CaV2O6 (C2/m) was studied in r²SCAN, where its high-frequency relative permittivity equals 3.74, its lattice contribution to the permittivity ε_latt equals 7.52, its RI equals 1.94, its double refraction equals 0.249, its normal-incidence reflectance below the band gap equals 0.102 and its electronic part of the polarisability (αel) equals 14.5 Å³ per formula unit. Within r²SCAN, ordered Mn2Ga0.5Al2.5 (C2/m) is found to have a volume magnetization μ0M of 0.89 T and a spin polarisation at the Fermi level of -18 %. Na2AgYF6 (P21/c) was studied in r²SCAN, where its distance between the nearest yttrium and fluorine atoms equals 2.17 Å, its distance between the nearest silver and fluorine atoms equals 2.22 Å and its distance between the nearest sodium and fluorine atoms equals 2.25 Å. Within r²SCAN, C2 Nb2 Ti1 (01-18) (R-3m) is found to have a surface energy σ of 2.45 J m-2. Within r²SCAN+rVV10, PbEuI4 (C2/m) is found to have an energy separation between the spin-up and spin-down valence band maxima of 2.32 eV and an opposite-spin conduction band edge above the CBM of 0.02 eV. Ca3 I3 P1 (310) (I4_132) (terminated by a half layer of Ca2P2I2, with Ca beneath) was studied in r²SCAN+rVV10, where its outward displacement of the outermost Ca atoms relative to the slab centre equals -0.04 Å, its outward displacement of the outermost P atoms relative to the slab centre equals -0.13 Å and its outward displacement of the outermost I atoms relative to the slab centre equals 0.14 Å. Within rVV10, half-Heusler NbFeSb is found to have a shear modulus (isotropic average) of 76.7 GPa, an aggregate Young's modulus of 198 GPa, an effective isotropic Poisson ratio of 0.292, a second-order elastic constant C11 of 294 GPa, a second-order elastic constant C12 of 90.7 GPa and a second-order elastic constant C13 of 90.7 GPa. CsTlVCl6 (C2) was studied in r²SCAN+U+rVV10, where its volume magnetization μ0M equals 0.041 T. H3 La1 O12 S3 (P6_3) was studied in r²SCAN shifted to the HSE06 gap, where its RI (long-wavelength limit) equals 1.57, its high-frequency relative permittivity equals 2.45, its n at 589 nm equals 1.57, its birefringence in the long-wavelength limit equals 0.011, its birefringence at 589 nm equals 0.011 and its Abbe number Vd equals 91. Within r²SCAN, La2NiIr4Ga3 (P-4m2) is found to have a volume magnetization μ0M of 0.064 T and a spin polarisation at the Fermi level of -25 %. C4 Se6 (P2_1/c) (at 2 GPa) was studied in HSE06+D3(BJ), where its calculated Eg (direct) equals 1.706 eV. Cs2 Na2 Te4 Ti1 (C222) was studied in r²SCAN+rVV10, where its me* equals 5.20 m₀. The (110) surface of Nb2RhAu2 (Immm) (9.3 Å film) was studied in PBEsol, where its electronic DOS in a window of about ±0.2 eV centered on the Fermi energy equals 0.878 states/eV per atom. Within r²SCAN+rVV10, ordered Ag3Ta0.5Nb0.5S4 (P-4m2) is found to have a modulus of rigidity (G) of 11.0 GPa, a Young's modulus E of 28.9 GPa, a transverse contraction ratio of 0.32, a calculated density of 4.52 g cm⁻³, an inverse volume compressibility of 26.3 GPa and a universal anisotropic index of 2.5. V_Se in Se8 Sn2 Zr3 (C2/m) (Wyckoff position 4i (0.38, 0, 0.56), at the chemical potential limit that most favours the defect) was studied in r²SCAN+rVV10 with HSE06 band edges (remark: further charges may be stable), where its defect formation energy at the valence band maximum (q = +2) equals 0.26 eV, its defect formation energy at the valence band maximum (q = +1) equals 1.15 eV and its defect formation energy at the valence band maximum (q = 0) equals 2.04 eV. Within r²SCAN+rVV10, Cl6 K1 Rb2 Y1 (P2_1/c) is found to have an E_hull of 9 meV atom⁻¹, a cohesive energy of 3.99 eV atom⁻¹ and a calculated density of 2.67 g cm⁻³.